[r2SCAN+rVV10] Tl2Tm2PaS6 (C2/m): effective density of valence states at 300 K = 1e+21 per cm³, distance to the next valence band of its spin = 1.63 eV, distance to the valence top of the other spin = 1.58 eV